Calculated properties

Task: estimate the r2SCAN+rVV10 result for ITO glass (Sn:In = 62:38) (remark: a learned potential made the glass; this method failed its lab check; its conductivities tend to be low).
Answer: Allen-Feldman thermal conductivity at 300 K 0.814 W m-1 K-1 and thermal diffusivity κ/(ρc) at 300 K 0.329 mm²/s

Q: What does r2SCAN+rVV10 give for Se-Ge-In glass (38 at.% Ge and 19 at.% In, balance Se) (remark: a learned potential made the glass; this method failed its lab check; its conductivities tend to be low)?
A: The Allen-Feldman thermal conductivity at 300 K is 0.218 W m-1 K-1 and the thermal diffusivity κ/(ρc) at 300 K is 0.144 mm²/s.

Task: estimate the r2SCAN+rVV10 result for silicon aluminum titanium phosphorus oxide glass (Al/(Si+Al+Ti+P) = 0.35, Ti/(Si+Al+Ti+P) = 0.22, P/(Si+Al+Ti+P) = 0.07) (remark: a learned potential made the glass; this method failed its lab check; its conductivities tend to be low).
Answer: Allen-Feldman thermal conductivity at 300 K 0.946 W m-1 K-1 and thermal diffusivity κ/(ρc) at 300 K 0.465 mm²/s

Task: estimate the r2SCAN+rVV10 result for Si0.298C0.649N0.053:H glass (6 at.% H, 2.060 g/cm3) (remark: a learned potential made the glass; this method failed its lab check; its conductivities tend to be low).
Answer: Allen-Feldman thermal conductivity at 300 K 0.871 W m-1 K-1 and thermal diffusivity κ/(ρc) at 300 K 0.527 mm²/s

Q: What does r2SCAN+rVV10 give for amorphous Si75N25 at 2.549 g/cm³ (remark: a learned potential made the glass; this method failed its lab check; its conductivities tend to be low)?
A: The Allen-Feldman thermal conductivity at 300 K is 0.820 W m-1 K-1 and the thermal diffusivity κ/(ρc) at 300 K is 0.451 mm²/s.

Q: What does r2SCAN+rVV10 give for amorphous C81H19 at 2.819 g/cm³ (remark: a learned potential made the glass; the glass is under strong stress; this method failed its lab check; its conductivities tend to be low)?
A: The Allen-Feldman thermal conductivity at 300 K is 1.97 W m-1 K-1 and the thermal diffusivity κ/(ρc) at 300 K is 1.00 mm²/s.